Computed values

* TiSnO4 [I-4m2, #119], (101) facet: r²SCAN specific surface energy 0.88 J m⁻²
* AgPS3 [C2/m], (22-1) surface: r2SCAN+rVV10 (remark: perhaps lowered by a distortion) specific surface energy 0.28 J m⁻²